## ZrSiC2 (space group No. 156), (0001) plane strained biaxially by +0.75%
r2SCAN meta-GGA results
strain normal to the (0001) plane: -0.554 %